DFT (LDA) predicts that L12 Pt3Pb (Pm-3m) has a unit-cell volume (4 atoms) of 65.67 Å³.
hybrid DFT (HSE06) gives Ir1 Ni3 Y4 (No. 139) a unit-cell volume (32 atoms) of 620.0 Å³.
DFT-PBE predicts that Hf2 Ni1 Ru1 (No. 123) has a unit-cell volume of 66.28 Å³, a number of atoms in the cell of 4 and a volume per atom of 16.57 Å³.
DFT (r2SCAN) gives rutile-type ruthenium(IV) oxide a unit-cell volume (6 atoms) of 62.56 Å³.
HISS gives Au4 S1 Se2 Te1 Tl4 (No. 44) a unit-cell volume (24 atoms) of 728.5 Å³.
vdW-DF2 predicts that nickel dioxide (No. 87) has a unit-cell volume (24 atoms) of 278.4 Å³ and a volume per atom of 11.60 Å³.
DFT (r2SCAN) gives As1 Ga1 O1 Sr1 (No. 186) a unit-cell volume (8 atoms) of 165.8 Å³ and a volume per atom of 20.73 Å³.
DFT (r2SCAN) predicts that B6 Rh9 Y2 (No. 191) has a unit-cell volume (17 atoms) of 228.8 Å³.
DFT (r2SCAN) predicts that Co1 Cr1 O6 Sm2 (No. 11) has a unit-cell volume of 219.0 Å³ and a number of atoms in the cell of 20.
rVV10 gives Nb1 S1 Te1 (No. 187) a unit-cell volume of 141.4 Å³ and a number of formula units Z of 2.
PW91 gives VW (Pm-3m) a unit-cell volume (Z = 1) of 29.46 Å³.
DFT (r2SCAN) gives Hf3Ni2Ru3B2 (P2/m) a unit-cell volume of 265.4 Å³ and a number of formula units Z of 2.